Simulation summary

Calculations on the La-Pt-Cu compound La2Pt3Cu in No. 69 with r²SCAN yield an energy above hull of 60 meV/atom, a cohesive energy of 5.77 eV/atom, a states at Fermi level of 0.61 per eV per atom, an unenhanced Sommerfeld coefficient of 8.70 mJ/(mol K²), a density of 11.55 g/cm³ and a formation energy with spin-orbit coupling of -0.935 eV/atom.